Computed values

compound & space group & functional & computed excess of the least direct gap over the band gap in GLLB-SC [eV] \\
\hline
TiTeSe2O8 & Ibca & GLLB-SC & 0.02 \\